r2SCAN meta-GGA predicts that the (100) surface of Zr₂CN in Fd3̄m, #227 has a workfunction of 2.8 eV.